DFT results

At the r²SCAN level, SnS (P213) shows a unit cell volume (8 atoms) of 221.4 Å³ and a volume per atom of 27.68 Å³.
According to MACE-MPA-0 (machine-learned potential), Hg2 Mg1 S1 Te2 (No. 156) has a cell volume V of 198.0 Å³, a number of atoms in the cell of 6 and a volume per atom of 33.00 Å³.